DFT results

1. Ba6Ga12O23(O2) (space group C2, monoclinic): derived from HSE06, and from the study of self-trapping (r2SCAN, with the carrier's self-interaction removed), with any spin-orbit correction calculated band gap, with any spin-orbit shift, less the depth of the self-trapped hole's level 1.83 eV
2. BaCaGa4O8 (space group Imm2, orthorhombic): derived from HSE06, and from the study of self-trapping (r2SCAN, with the carrier's self-interaction removed), with any spin-orbit correction calculated band gap, with any spin-orbit shift, less the depth of the self-trapped hole's level 2.23 eV